r2SCAN+rVV10 predicts that Tl3TmSc2Te6 (C2/m) (remark: 4f levels left out) has a calculated least direct gap of 0.79 eV.
r2SCAN+rVV10 gives MgZrSe3 (P21/m) a volume of 23.6 Å³/atom.